DFT results

When the CoSi₂/Si(001) interface, with Hf segregated at the interface is calculated with r2SCAN with HSE06 band edges (remark: this method failed its lab check), the electron Schottky barrier is 0.40 eV and the hole Schottky barrier is 0.72 eV.